- ordered Mg0.25Cd0.5Zn0.25O (Pm, monoclinic), uniaxially strained by +3% along [001]: DFT-PBE calculated smallest direct gap 0.548 eV
- Sb4Br3 (P-3, trigonal): hybrid DFT (HSE06) calculated least direct gap 1.40 eV